- In2GaAlN4 [P3m1]: DFT (PBE) unit-cell volume 108.6 Å³, number of atoms in the cell 8
- YBCO (Ba2YCu3O7): r²SCAN+U unit-cell volume 173.4 Å³, number of formula units Z 1
- Ti4RhAg [P4/mmm, no. 123]: r²SCAN+rVV10 unit-cell volume (6 atoms) 96.45 Å³, volume per atom 16.08 Å³
- Mn2CuIn [F-43m, no. 216]: DFT (r2SCAN) unit-cell volume (16 atoms) 247.9 Å³
- Al4AsP3 [P3m1, no. 156]: r²SCAN+D3(BJ) unit-cell volume (8 atoms) 167.2 Å³
- HfZrTaCu [I4/mmm, no. 139]: hybrid DFT (HSE06) unit-cell volume (Z = 4) 303.4 Å³, volume per atom 18.96 Å³
- Ba3Ta2TiO9 [P-3m1, no. 164]: DFT (r2SCAN) unit-cell volume (Z = 1) 201.9 Å³
- Ga3PAs2 [Imm2, no. 44]: DFT (PBE) unit-cell volume (12 atoms) 272.5 Å³
- Mg14FeCrO16 [Pmmm, no. 47]: r²SCAN+U unit-cell volume 302.7 Å³, number of formula units Z 1, volume per atom 9.460 Å³
- HfZrO4 [P21/c, no. 14]: DFT (PBEsol) unit-cell volume 151.1 Å³, number of atoms in the cell 12
- WPt9Zn2 [P4/mmm, no. 123]: DFT (r2SCAN) unit-cell volume (12 atoms) 179.3 Å³
- KPtS2O9 [P-1, no. 2]: DFT (r2SCAN) unit-cell volume (26 atoms) 350.7 Å³
- Al4BNP4 [R3m]: DFT-LDA unit-cell volume (hexagonal axes, 30 atoms) 482.1 Å³
- Ta2SbO6F3 [I222, no. 23]: DFT (r2SCAN) unit-cell volume 1442 Å³, number of atoms in the cell 96
- OsNbO4 [Pca21, no. 29]: DFT (r2SCAN) unit-cell volume 264.2 Å³, number of formula units Z 4
- Ge3WO6 [C2/c]: r²SCAN+rVV10 unit-cell volume (Z = 8) 1217 Å³